Pt3AgB (R-3m)
functional: r2SCAN
DOS(EF): 0.40 per eV per atom

Sr2PtCu3 (Pmm2, orthorhombic)
functional: r2SCAN
shear modulus μ: 27.3 GPa
Young modulus: 71.3 GPa
Poisson coefficient: 0.30
mass density: 7.00 g/cc
bulk modulus (K): 58.3 GPa
A^U: 0.15

VNi5 (C2/m)
functional: r2SCAN
remark: without LO-TO splitting
highest Γ-point phonon frequency: 284 cm⁻¹

SrNiAuZn (R3m, rhombohedral)
functional: r2SCAN
density of electronic states g(E) within roughly 0.2 eV on either side of the Fermi level: 0.426 states/eV per atom
average Fermi velocity: 5.725 10⁵ m/s

TaB (Cmcm, orthorhombic), -0.75% [001] uniaxial strain
functional: r2SCAN
computed band gap: 0.00 eV
experimental value: unstrained TaB (Cmcm): band gap = 0 eV (a metal, no gap)

TiSi2 (021) [Cmcm] on top of GaP (110)
functional: r²SCAN+rVV10
shortest nearest-neighbour distance across the interface: 2.22 Å
interface dipole potential step ΔV: 0.333 eV

sinoite (Si2ON2), substitutional tungsten impurity at the silicon site, optimal growth conditions for forming the defect
functional: r²SCAN with HSE06 band edges
defect formation energy with EF halfway between the VBM and CBM: 4.02 eV

Ag3Cd (Pm-3m, cubic)
functional: WC
atomic volume: 17.6 Å3/atom

Cs3TlCo2Br8 (P-3m1)
functional: r²SCAN+U+rVV10
CBM effective mass: 25.00 mₑ

Ni17S18 (R-3m)
functional: r2SCAN
average Bader volume per Ni atom: 9.8 Å³
average Bader volume per S atom: 18.3 Å³

Eu2MgReO6 (P21/c)
functional: r2SCAN
bulk resistivity times mean free path along the axis where the product is largest: 99.5 ×10⁻¹⁶ Ω m²
current spin polarization: 100 %

La3AgN (Cmcm)
functional: r²SCAN+rVV10
width of the hyperbolic region: 0.00 eV
avg. Im ε_inter for λ from 800 to 2500 nm: 37